- CaBi3Fe3TiO12 (space group R3), on the lattice of SrBi3Fe3TiO12: PBEsol+DMFT maximum PM-phase persistent d-shell moment 4.699 Bohr magnetons, largest instantaneous d-shell magnetic moment 4.727 Bohr magnetons
- Ge5 S2 Se2 Te1 (space group R3m): DFT (LDA) (remark: doubtful: it relaxed to a cell whose proportions differ from the given one's by over 8%) calculated smallest direct gap 0.369 eV